First-principles data

tetragonal ordered HgS$_{0.8}$Se$_{0.2}$ (I4/mmm, #139) (constrained to the Pb$_5$S$_4$Se lattice) was studied in HISS, where its mean density of states in a window of roughly ±0.2 eV centred on E$_F$ equals 0.401 states/eV per atom.
tetragonal F$_2$Fe$_2$OSe$_2$Sr$_2$ (I4/mmm, #139) (8 GPa) was studied in r²SCAN (remark: doubtful: two programs disagree under PBEsol), where its mean density of states in a window of roughly ±0.2 eV centred on E$_F$ equals 0.227 states/eV per atom and its spin polarization P close to the Fermi level equals -97.66 %.